Calculations on Mg8GeSb [P4mm] (spin-orbit: if heavy) with the Boltzmann equation for a metal (on r²SCAN's electron-phonon coupling, with PBEsol's spin-orbit correction) yield a r2SCAN electron-phonon resistivity at room temperature, SOC-corrected where applicable of 12.41 micro-ohm cm, an electrical resistivity due to phonon scattering at room temperature along the least resistive direction of 9.29 micro-ohm cm, a ρ_max/ρ_min over crystal directions of 4.07, a r2SCAN electron mean free path at room temperature, including any spin-orbit correction of 18.5 nm, a τ_Drude (300 K, r2SCAN, SOC-corrected where applicable) of 20.2 fs and a r2SCAN resistivity of a square wire of width 8 nm at room temperature, including any spin-orbit correction of 24.1 micro-ohm cm. Calculations on Ca3YMg2C6P4 [P3m1] (spin-orbit: if heavy) with phonons alone in r²SCAN, at 300 K yield a r2SCAN electron-phonon resistivity at room temperature, SOC-corrected where applicable of 16.12 micro-ohm cm and a r2SCAN electron mean free path at room temperature, including any spin-orbit correction of 32.7 nm.